Simulation summary

According to SCAN, Be₃SiB₂ (Pn-3m, no. 224) has a unit cell volume of 101.6 Å³ and a number of atoms in the cell of 12.
According to rSCAN, Nb₂VRh (P4/mmm, no. 123) has a unit cell volume of 62.77 Å³ and a number of atoms in the cell of 4.
According to PBE, D024 ZrPd₃ (P6₃/mmc, no. 194) has a unit cell volume (Z = 4) of 261.4 Å³.
At the MACE-MPA-0 (machine-learned potential) level, TiSiO₄ (titanium orthosilicate) (I-4m2, no. 119) shows a unit cell volume (Z = 2) of 124.0 Å³.